| Formula | Symmetry | Functional | Calculated E_onset − Eg [eV] | Direct optical absorption onset E_onset at 10 μm⁻¹ [eV] | Direct contribution to the absorption coefficient at 589 nm [per μm] | Theoretical maximum power conversion efficiency of a 0.5 μm thick solar cell from direct absorption [%] |
|---|---|---|---|---|---|---|
| Y2GeI2 | R-3m | r²SCAN+rVV10 shifted to the HSE06 gap | 0.45 | 1.05 | 32 | 12.8 |